Within r2SCAN+rVV10, cubic Pt(100) covered by orthorhombic SrZrO₃(010) (remark: this method missed its lab check) is found to have an optical dielectric constant of the film along the surface normal of 4.25.

Within r2SCAN+rVV10, Ge(001) covered by epitaxial SrHfO₃, with 6 added O atoms (remark: not checked against measurements) is found to have an optical dielectric constant of the film along the surface normal of 4.23.

Within r2SCAN+rVV10, cubic TaC(100) covered by orthorhombic Si₂N₂O(110) (remark: this method missed its lab check) is found to have an optical dielectric constant of the film along the surface normal of 3.20.